| Crystal | Space group | System | Method | Remark | Result |
|---|---|---|---|---|---|
| tetragonal chromium niobium vanadium oxide CrNbVO6 | P42nm | - | r²SCAN+U | - | ΔHf -2.65 eV per atom |
| cubic cesium rubidium chromium hydride Cs2RbCrH6 | Fm-3m | - | r2SCAN | - | electric field gradient Vzz at Cs 0.008 ×10²¹ V/m²; Cs-site field-gradient asymmetry parameter 0.00; Cs quadrupolar coupling constant CQ (absolute value) 0.0006 MHz; highest ν_NQR(Cs) 0.0001 MHz; electric field gradient Vzz at Rb 0.009 ×10²¹ V/m²; Rb-site field-gradient asymmetry parameter 0.00 |
| orthorhombic yttrium molybdenum carbide YMoC2 | Pnma | - | r2SCAN | - | N_4d(EF) of Y in states/(eV·Y atom) 0.29; N_4d(EF) of Mo in states/(eV·Mo atom) 0.61; N_2p(EF) of C in states/(eV·C atom) 0.19 |
| FeHf(SO4)3 | Cc | - | r²SCAN+U | - | mean Bader basin volume V_Bader of Fe 9.4 Å^3; mean Bader basin volume V_Bader of Hf 10.0 Å^3; mean Bader basin volume V_Bader of S 3.5 Å^3; mean Bader basin volume V_Bader of O 16.3 Å^3 |
| Cu2SnS3 | Imm2 | - | r2SCAN | - | L* 57; CIELAB a* 0.00; b* value -1; CIELAB chroma 1 |
| WSi on top of HfO2 | - | - | r²SCAN with HSE06 band edges | a learned potential made the glass; doubtful | p-type Schottky barrier 3.868 eV |
| rhombohedral manganese(III) sulfide (Mn2S3) | R-3 | (10-11) slab, outermost layer half a layer of S, subsurface half a layer of Mn, half a layer of S and S | r2SCAN | - | direction-averaged surface stress (tensile positive) 0.8 N/m |
| Na2Li(NH2)3 | P42/m | - | r2SCAN | - | highest polar longitudinal optical phonon frequency 3499 cm^-1 |
| monoclinic strontium tin oxide Sr4Sn4O11 | Pm | - | HSE06 | - | calculated largest gap near EF 1.204 eV; calculated electronic gap between occupied and empty levels 0.631 eV |
| cubic intermetallic ScPtCuZn | F-43m | - | HSE06 | - | calculated band gap Eg 0.00 eV |
| monoclinic intermetallic LaAu3Zn9 | C2/m | - | r2SCAN | - | electric field gradient Vzz at La 6.67 ×10²¹ V/m²; La-site field-gradient asymmetry parameter 0.24; La quadrupolar coupling constant CQ (absolute value) 33.2 MHz; highest ν_NQR(La) 7.08 MHz |
| orthorhombic barium strontium manganese selenide BaSrMnSe3 | Pnma | - | r²SCAN+rVV10 shifted to the HSE06 gap | - | calculated onset energy in excess of the band gap Eg 0.49 eV; direct absorption onset at α = 10 μm⁻¹ 3.47 eV; direct absorption coefficient at 589 nm 0.00 per μm; limiting efficiency of a 0.5-micrometre-thick solar cell based on the direct absorption spectrum 4.2 % |
| InSnPo | R-3m | - | HSE06 | - | calculated band gap Eg 0.00 eV |
| Ca3SbBO3 | P63/mmc | - | r2SCAN | - | 1D u_rms(Ca) at 0 K 0.050 Å; 1D u_rms(Sb) at 0 K 0.039 Å; 1D u_rms(B) at 0 K 0.053 Å; 1D u_rms(O) at 0 K 0.061 Å |
| monoclinic scandium zirconium indium carbide Sc2Zr4In3C3 | C2/c | - | r2SCAN | - | DOS at the Fermi level 0.46 per eV per atom |
| tetragonal barium zirconium nitride BaZrN2 | P4/nmm | K-for-Ba substitution | HSE06 | - | transition level ε(0/-1) measured from the VBM 0.01 eV; transition level ε(0/-1) measured down from the CBM 2.06 eV |